TaMoN (space group P4/nmm), gap: HSE06, wavelength: 365, period: 100, width: 30, height: 150 by an index that was given by hand (remark: with an index that was given by hand) => wire-grid transmittance at 365 nm 58 %, film's refractive index n at 365 nm 4.01, film's extinction coefficient k at 365 nm 2.44